Simulation summary

Mg3Cu2Al (Fd-3m); r2SCAN; shortest Cu–Al distance: 2.51 angstrom; shortest Mg–Cu distance: 2.80 angstrom
PtCu5Au6 (Immm); r2SCAN; occupation n_5d per Pt atom: 9.3; centre of gravity of the occupied Pt 5d states with respect to the Fermi energy: -2.68 eV; occupation n_3d per Cu atom: 9.8; centre of gravity of the occupied Cu 3d states with respect to the Fermi energy: -2.44 eV; occupation n_5d per Au atom: 9.7; centre of gravity of the occupied Au 5d states with respect to the Fermi energy: -4.73 eV